Task: estimate the r2SCAN result for Y2Pd2In (space group Cmmm).
Answer: interband ε2 (0.5 eV) 60, interband ε2 (0.75 eV) 34, interband ε2 (1 eV) 21, interband ε2 (1.25 eV) 20, interband ε2 (1.5 eV) 22 and interband ε2 (2 eV) 13